- glassy (SiO2)0.675(Na2O)0.325: r²SCAN+rVV10 (remark: a learned potential made the glass) lattice vibrational entropy at 300 K 2.25 k_B per atom, zero-point vibrational energy 84.6 meV atom⁻¹
- glassy Ta0.6La0.24Al0.16O2.1: r²SCAN+rVV10 (remark: a learned potential made the glass) lattice vibrational entropy at 300 K 2.45 k_B per atom, zero-point vibrational energy 70.8 meV atom⁻¹
- glassy Zn0.55In0.16Sn0.15Si0.14O1.37: r²SCAN+rVV10 (remark: a learned potential made the glass) lattice vibrational entropy at 300 K 2.53 k_B per atom, zero-point vibrational energy 68.0 meV atom⁻¹
- amorphous Hf92Nb8 oxide: r²SCAN+rVV10 (remark: a learned potential made the glass) lattice vibrational entropy at 300 K 2.42 k_B per atom, zero-point vibrational energy 68.1 meV atom⁻¹
- melt-quenched amorphous B15Co85: r2SCAN (remark: a learned potential made the glass) lattice vibrational entropy at 300 K 3.20 k_B per atom, zero-point vibrational energy 45.1 meV atom⁻¹
- glassy SiCaOxNy (Si:Ca = 93:7, O:N = 82:18): r²SCAN+rVV10 (remark: a learned potential made the glass) lattice vibrational entropy at 300 K 1.61 k_B per atom, zero-point vibrational energy 104 meV atom⁻¹
- glassy Te0.5Si0.25Se0.25: r²SCAN+rVV10 (remark: a learned potential made the glass) lattice vibrational entropy at 300 K 4.99 k_B per atom, zero-point vibrational energy 30.5 meV atom⁻¹
- melt-quenched amorphous Fe56Nb16P12Si16: r2SCAN (remark: a learned potential made the glass) lattice vibrational entropy at 300 K 3.33 k_B per atom, zero-point vibrational energy 41.2 meV atom⁻¹
- amorphous Zn58Ge22In14Sn6 oxide: r²SCAN+rVV10 (remark: a learned potential made the glass) lattice vibrational entropy at 300 K 2.65 k_B per atom, zero-point vibrational energy 64.4 meV atom⁻¹
- amorphous Si78N17O5 at 2.291 g/cm³: r²SCAN+rVV10 (remark: a learned potential made the glass) lattice vibrational entropy at 300 K 2.12 k_B per atom, zero-point vibrational energy 73.1 meV atom⁻¹
- glassy Hf0.53Ti0.25Si0.22O2: r²SCAN+rVV10 (remark: a learned potential made the glass) lattice vibrational entropy at 300 K 2.18 k_B per atom, zero-point vibrational energy 77.7 meV atom⁻¹
- glassy Zr0.53La0.23Hf0.12Ti0.12O1.885: r²SCAN+rVV10 (remark: a learned potential made the glass) lattice vibrational entropy at 300 K 2.47 k_B per atom, zero-point vibrational energy 64.9 meV atom⁻¹
- glassy Al0.4Sn0.4In0.2O1.7: r²SCAN+rVV10 (remark: a learned potential made the glass) lattice vibrational entropy at 300 K 2.12 k_B per atom, zero-point vibrational energy 75.6 meV atom⁻¹
- glassy Si0.57Y0.27Zr0.16O1.865: r²SCAN+rVV10 (remark: a learned potential made the glass) lattice vibrational entropy at 300 K 2.02 k_B per atom, zero-point vibrational energy 87.4 meV atom⁻¹
- glassy Ge49S37Se14: r²SCAN+rVV10 (remark: a learned potential made the glass) lattice vibrational entropy at 300 K 4.22 k_B per atom, zero-point vibrational energy 33.5 meV atom⁻¹
- melt-quenched amorphous Co78Fe11Zr11: r2SCAN (remark: a learned potential made the glass) lattice vibrational entropy at 300 K 3.70 k_B per atom, zero-point vibrational energy 34.6 meV atom⁻¹